Simulation summary

With r²SCAN, we obtain for the Mn-Ga compound MnGa2 in P4/mmm a quadrupole coupling size (Ga) of 64.1 MHz and a highest NQR line (Ga) of 34.3 MHz.
With DFT-LDA, we obtain for MnIrCoGe in F-43m (at 12 GPa) a calculated band gap of 0.00 eV.
With r²SCAN, we obtain for MgZrTa2N4 in P-3m1 a calculated band gap of 0.00 eV.
Calculations on KCd4P3 (potassium cadmium phosphide) in R-3m with r²SCAN yield a strongest infrared line of 148 cm-1, a strongest infrared line's intensity of 2049 km/mol, a total infrared intensity of 3914 km/mol and a highest polar longitudinal frequency of 295 cm-1.
Calculations on Ba2AuAs (barium gold arsenide) in Fm-3m with r2SCAN+rVV10 yield a mean phonon frequency (Ba) of 76 cm-1, a mean phonon frequency (Au) of 46 cm-1 and a mean phonon frequency (As) of 108 cm-1.
With r²SCAN, we obtain for the Ca-Pt-Zn compound Ca2Pt4Zn5 in Fmmm an absorption of a small sphere in water (400 to 700 nm) of 22 μm²/μm³ and an absorption of a small sphere in water (700 to 1350 nm) of 4.1 μm²/μm³.
With r2SCAN+rVV10, we obtain for KPbBiCl6 (potassium lead bismuth chloride) in P-31c an energy above hull of 50 meV/atom, a cohesive energy of 3.13 eV/atom, a density of 3.78 g/cm³ and a formation energy with spin-orbit coupling of -1.441 eV/atom.
Calculations on the Sr-Ca compound Sr4Ca in R-3m with r²SCAN yield a nearest neighbours (Sr–Ca) of 4.14 Å and a nearest neighbours (Sr–Sr) of 4.24 Å.
With DFT-LDA, we obtain for K2NaIrF6 (potassium sodium iridium fluoride) in Fm-3m a volume of 13.6 Å³ per atom.
With r²SCAN, we obtain for the 119Sn Mössbauer spectrum of Y-Mg-Sn compound YMg2Sn2 in Cmcm a mean isomer shift against CaSnO3 or SnO2 of 2.15 mm/s.
With r²SCAN, we obtain for Ba3Mo2O8 (barium molybdenum oxide) in C2/c a volume of 17.2 Å³ per atom.
Calculations on rock salt InN with HSE yield a highest zone-centre vibration of the computed cell of 510.9 cm⁻¹.
With r²SCAN, we obtain for Sc6Ge2AsTe3 in C2/m a formation energy of -1.31 eV per atom.
Calculations on Cu2SiTe3 in Cc with r2SCAN+rVV10 yield a vibrational free energy (50 K) of 28 meV/atom, a vibrational free energy (100 K) of 22 meV/atom, a vibrational free energy (200 K) of -1 meV/atom, a vibrational free energy (298 K) of -35 meV/atom, a vibrational free energy (600 K) of -183 meV/atom and a vibrational free energy (1000 K) of -438 meV/atom.
With r²SCAN, we obtain for SrBiO2I in Cmcm a nearest neighbours (Bi–O) of 2.22 Å, a nearest neighbours (Sr–O) of 2.50 Å and a nearest neighbours (Sr–I) of 3.55 Å.
Calculations on CsNaZnS2 (cesium sodium zinc sulfide) in C2/c with r²SCAN yield a hole mass (harmonic mean over directions) of 0.909 m_e.